Simulation summary

1. GaBAs2 [R3m, no. 160], +0.8% biaxial strain in the (0001) plane: r2SCAN meta-GGA strain normal to the (0001) plane -0.261 %
2. wurtzite aluminum nitride, -0.75% biaxial strain in the (0001) plane: DFT (PBEsol) strain normal to the (0001) plane 0.443 %
3. hcp rhenium, -1.2% biaxial strain in the (0001) plane: DFT (PBEsol) strain normal to the (0001) plane 0.735 %
4. PbSb2O6 (lead metaantimonate) [P-31m, no. 162], +2% biaxial strain in the (0001) plane: DFT (PBEsol) strain normal to the (0001) plane -2.312 %
5. NaNCO [R3m, no. 160], +1.5% biaxial strain in the (0001) plane: r2SCAN meta-GGA strain normal to the (0001) plane -0.700 %
6. AlB2N2P [P3m1, no. 156], -0.75% biaxial strain in the (0001) plane: r2SCAN meta-GGA strain normal to the (0001) plane 0.227 %
7. ordered Sc0.5Ga0.5N [P3m1, no. 156], +2% biaxial strain in the (0001) plane: DFT (PBEsol) strain normal to the (0001) plane -2.801 %